Computed values

Task: estimate the r2SCAN+U result for trigonal MoV2K3O8 [No. 164].
Answer: cell volume V 211.5 Å³ and number of atoms in the cell 14

Task: estimate the r2SCAN meta-GGA result for monoclinic B2NAs [No. 6].
Answer: cell volume V (12 atoms) 122.4 Å³